{"compound": "WTaB", "space_group": "Cmcm", "method": "r²SCAN", "bulk modulus B_0 [GPa]": 309}
{"compound": "Ta2Ni12LiCsO18", "space_group": "C2/m", "method": "r2SCAN+U", "bulk modulus B_0 [GPa]": 95}